Compound, Space group, Theory, Polarization extinction ratio (PER) of the wire grid at 365 nm [dB], Wire grid polarizer transmission (365 nm) [%]
Li4CuNb5O10, "P-6m2, No. 187", "Meep, on r²SCAN+U with the gap of HSE06", 14.0, 76
CaPdGe, "Pnma, No. 62", "Meep, on r²SCAN", 18.8, 63
Ba2MnO3, "C2/c, No. 15", "Meep, on r²SCAN with the gap of HSE06", 1.8, 92
Y5Ge2Te2, Cmce, "Meep, on r²SCAN", 21.1, 67
Pr2ZnSb4, "P-4m2, No. 115", "Meep, on r²SCAN", 34.7, 64
Ga8Bi3Sb5, Pm, "Meep, on r²SCAN+rVV10", 39.8, 64
Co2Ni4Cu, "I4/mmm, No. 139", "Meep, on r²SCAN", 26.9, 71
VSiO3, "C2/c, No. 15", "Meep, on r²SCAN with the gap of HSE06", 0.0, 96
LiGdSb2, "P4/nmm, No. 129", "Meep, on r²SCAN", 27.9, 65
osbornite (titanium mononitride), -, "Meep, on r²SCAN", 10.8, 72
Zr3Te, "I-4, No. 82", "Meep, on r²SCAN", 25.8, 65